Simulation summary

[r2SCAN] TiV2Sn in Ama2, #40: energy above hull = 121 meV/atom, cohesive energy = 4.52 eV/atom, states at Fermi level = 0.76 per eV per atom, unenhanced Sommerfeld coefficient = 7.20 mJ/(mol K²), density = 6.73 g/cm³, formation energy with spin-orbit coupling = -0.199 eV/atom
[r2SCAN] Sc5CS5 in C2/m, #12: energy above hull = 27 meV/atom, cohesive energy = 5.83 eV/atom, states at Fermi level = 0.21 per eV per atom, unenhanced Sommerfeld coefficient = 5.5 mJ/(mol K²), density = 3.31 g/cm³
[r2SCAN] GaAl3As4 in Cm, #8: lowest optical phonon at the zone centre (negative if imaginary) = 69.85 cm⁻¹, mean linear thermal expansion coefficient at 300 K = 4.331 10⁻⁶/K, mean Grüneisen parameter at 300 K = 0.606, heat capacity at constant pressure at 300 K = 178.40 J/(mol K), entropy at 298.15 K = 225.28 J/(mol K)
[r2SCAN] anti-ThCr2Si2-type Ce2BiO2 in I4/mmm: energy above hull = 0.0 meV/atom, cohesive energy = 6.05 eV/atom, states at Fermi level = 1.02 per eV per atom, unenhanced Sommerfeld coefficient = 12.00 mJ/(mol K²), density = 7.91 g/cm³, formation energy with spin-orbit coupling = -2.875 eV/atom
[r2SCAN+rVV10] Sr2Pt2Bi3 in C2/m, #12: energy above hull = 127 meV/atom, cohesive energy = 4.03 eV/atom, states at Fermi level = 0.56 per eV per atom, unenhanced Sommerfeld coefficient = 9.24 mJ/(mol K²), density = 10.46 g/cm³, formation energy with spin-orbit coupling = -0.576 eV/atom
[r2SCAN] Mn6Co5Ni in Immm, #71: energy above hull = 55 meV/atom, cohesive energy = 4.13 eV/atom, states at Fermi level = 0.68 per eV per atom, unenhanced Sommerfeld coefficient = 19.3 mJ/(mol K²), density = 8.13 g/cm³
[r2SCAN] ScZr2 in Cmcm, #63: energy above hull = 17 meV/atom, cohesive energy = 5.13 eV/atom, states at Fermi level = 1.00 per eV per atom, unenhanced Sommerfeld coefficient = 7.08 mJ/(mol K²), density = 5.31 g/cm³
[PBEsol+DMFT] HfRu3C in Pm-3m: electronic heat capacity coefficient γ = 4.255 mJ/(mol K²)
[r2SCAN] CaY2As2 in P4/mbm, #127: energy above hull = 113 meV/atom, cohesive energy = 4.55 eV/atom, states at Fermi level = 0.17 per eV per atom, unenhanced Sommerfeld coefficient = 2.00 mJ/(mol K²), density = 4.98 g/cm³
[PBEsol+DMFT] LaCoAs2 in P4/nmm, #129, on the lattice of LaCoSb2: electronic heat capacity coefficient γ = 19.072 mJ/(mol K²)
[r2SCAN+DMFT at 600 K with a fixed double counting] LaNiGa in Pnma, #62, double counting: fixed, bands: r2scan, kelvin: 600: magnetic ions' share of the states at the poorer edge of the gap by DMFT, taken as 0 if there is no gap or a wide band sets it = 0.00 %, electronic heat capacity coefficient by DMFT = 5.1 mJ/(mol K²)
[r2SCAN+rVV10] amorphous Zr69Si26Hf5 oxide (remark: a learned potential made the glass): vibrational entropy at 300 K = 2.12 k_B per atom, zero-point energy = 77.4 meV/atom
[PBEsol+DMFT] Pd4Ni in Immm, #71: electronic heat capacity coefficient γ = 40.660 mJ/(mol K²)
[PBEsol+DMFT] Ni3CuO in Pm-3m: electronic heat capacity coefficient γ = 25.550 mJ/(mol K²)
[r2SCAN] SrCa2Ni2 in C2/c, #15: energy above hull = 131 meV/atom, cohesive energy = 3.01 eV/atom, states at Fermi level = 0.70 per eV per atom, unenhanced Sommerfeld coefficient = 8.30 mJ/(mol K²), density = 3.39 g/cm³
[r2SCAN] Sc2HfRu3Si3 in Amm2, #38: energy above hull = 3 meV/atom, cohesive energy = 6.23 eV/atom, states at Fermi level = 0.26 per eV per atom, unenhanced Sommerfeld coefficient = 5.58 mJ/(mol K²), density = 7.85 g/cm³, formation energy with spin-orbit coupling = -0.978 eV/atom
[r2SCAN] SrPtAgGa2 in P4/nmm, #129: energy above hull = 10 meV/atom, cohesive energy = 3.87 eV/atom, states at Fermi level = 0.48 per eV per atom, unenhanced Sommerfeld coefficient = 5.70 mJ/(mol K²), density = 8.48 g/cm³, formation energy with spin-orbit coupling = -0.652 eV/atom
[r2SCAN] CoPdB in Fdd2: energy above hull = 144 meV/atom, cohesive energy = 5.11 eV/atom, states at Fermi level = 0.49 per eV per atom, unenhanced Sommerfeld coefficient = 3.45 mJ/(mol K²), density = 9.14 g/cm³
[r2SCAN] Sc6GeP2Se3 in C2/m, #12: energy above hull = 5 meV/atom, cohesive energy = 5.24 eV/atom, states at Fermi level = 0.34 per eV per atom, unenhanced Sommerfeld coefficient = 9.6 mJ/(mol K²), density = 4.43 g/cm³
[PBEsol+DMFT] RuRh2Co in R-3m, #166, (11-20)-oriented surface, 4.0 Å film: electronic heat capacity coefficient γ = 43.92 mJ/(mol K²)
[r2SCAN+rVV10] Ti2TeS3 in Pm, #6: energy above hull = 44 meV/atom, cohesive energy = 4.94 eV/atom, states at Fermi level = 0.24 per eV per atom, unenhanced Sommerfeld coefficient = 3.36 mJ/(mol K²), density = 4.07 g/cm³, formation energy with spin-orbit coupling = -1.347 eV/atom
[PBEsol] Ta2Si in I4/mcm, #140: lowest optical phonon at the zone centre (negative if imaginary) = 109.7 cm⁻¹, mean linear thermal expansion coefficient at 300 K = 5.625 10⁻⁶/K, mean Grüneisen parameter at 300 K = 1.619, heat capacity at constant pressure at 300 K = 68.67 J/(mol K), entropy at 298.15 K = 89.28 J/(mol K) [lab value: standard entropy = 105.5 J/(mol K) (298 K)]
[r2SCAN] PtRh2S4 in Fd-3m, #227: energy above hull = 86 meV/atom, cohesive energy = 4.57 eV/atom, states at Fermi level = 0.53 per eV per atom, unenhanced Sommerfeld coefficient = 8.82 mJ/(mol K²), density = 7.32 g/cm³, formation energy with spin-orbit coupling = -0.514 eV/atom
[PBEsol+DMFT] TaMo3CN in Imm2, #44: electronic heat capacity coefficient γ = 5.538 mJ/(mol K²)